Calculated properties

| crystal | symmetry | case | theory | remark | heat of formation [eV atom⁻¹] | lab value |
|---|---|---|---|---|---|---|
| Ta0.75V0.25B2 | #191 | randomly mixed alloy | r²SCAN | - | -0.70 | - |
| BaGa2O4 | #4 | - | r²SCAN | - | -2.43 | - |
| CuCo3Al2 | #123 | - | BLYP | doubtful: it includes the strain energy of another functional's geometry | -0.25 | - |
| TiSn2Se6 | #162 | - | LDA | doubtful: it includes the strain energy of another functional's geometry | -0.51 | - |
| TiMn2P12 | C2/c | - | r²SCAN | - | -0.40 | - |
| Ga4Si3P3N13 | P-43n | - | r²SCAN | - | -0.79 | - |
| Cs4AgBr3 | #65 | - | r²SCAN+rVV10 | - | -1.45 | - |
| Sc2AsSbO8 | #65 | - | r²SCAN | - | -2.49 | - |
| TlNi3ScHf3Te8 | #6 | - | r²SCAN | - | -0.86 | - |
| KTlPbO2 | C2/m | - | r²SCAN+rVV10 | - | -1.16 | - |
| AgFe(CO3)2 | R-3 | - | r²SCAN+U | - | -1.39 | - |
| CaF2-type NiSi2 | - | - | r²SCAN | - | -0.35 | formation enthalpy -20.7 kcal/mol (CaF2 type) |